Q: What does r2SCAN meta-GGA give for Ba2MgSb2 (space group P-3m1)?
A: The unit-cell volume is 197.7 Å³, the number of atoms in the cell is 5 and the volume per atom is 39.54 Å³.

Task: estimate the r2SCAN meta-GGA result for Nb6RuIn (space group Pm-3).
Answer: unit-cell volume 142.1 Å³ and number of atoms in the cell 8

Task: estimate the PET-OMAD-S (machine-learned potential) result for cubic perovskite lead metastannate (space group Pm-3m).
Answer: unit cell volume (5 atoms) 67.61 Å³

Q: What does r2SCAN meta-GGA give for tetragonal BaCoS2?
A: The unit cell volume is 184.3 Å³ and the number of atoms in the cell is 8.

Q: What does r2SCAN meta-GGA give for PdCu4AuSb (space group I4/mmm)?
A: The unit cell volume is 411.0 Å³ and the number of formula units Z is 4.

Q: What does DFT (PBEsol) give for zinc-blende cupric oxide?
A: The cell volume (8 atoms) is 88.09 Å³.

Q: What does DFT (PBEsol) give for BaThSb2 (space group R-3m)?
A: The cell volume V (hexagonal axes, 12 atoms) is 435.3 Å³.

Task: estimate the r2SCAN+D4 result for Y4As3 (space group R-3m).
Answer: unit cell volume (hexagonal axes) 558.8 Å³, number of atoms in the cell 21 and volume per atom 26.61 Å³

Task: estimate the r2SCAN meta-GGA result for lead(IV) sulfide (PbS2) (space group I4/mcm).
Answer: cell volume V 285.8 Å³ and number of atoms in the cell 12

Q: What does r2SCAN meta-GGA give for InPOTeSe2 (space group P1)?
A: The cell volume V (6 atoms) is 168.2 Å³.

Task: estimate the r2SCAN meta-GGA result for MgSnI4 (space group Imma).
Answer: conventional cell volume (24 atoms) 973.7 Å³

Task: estimate the HISS result for CaPt4Ag (space group F-43m).
Answer: unit-cell volume (Z = 4) 425.6 Å³

Task: estimate the DFT (PBE) result for BaSrHfSnO6 (space group F-43m).
Answer: volume of the conventional unit cell (40 atoms) 572.2 Å³

Q: What does r2SCAN meta-GGA give for NaMgBi (space group P6_3mc)?
A: The volume of the unit cell is 669.4 Å³ and the number of atoms in the cell is 24.

Task: estimate the PET-MAD-S 1.6 (machine-learned potential) result for Hg3Zn2CdSe3Te3 (space group Cm).
Answer: unit cell volume 721.1 Å³ and number of atoms in the cell 24

Q: What does LAK give for AlB2-type MgB2 (space group P6/mmm)?
A: The unit cell volume (Z = 1) is 28.40 Å³.